Simulation summary

When BiFeNaNbO6 (R3) is calculated with derived from displacements and Berry phases for the dielectric response (r²SCAN+U), the mean wavenumber of the polar vibrational modes is 165 1/cm.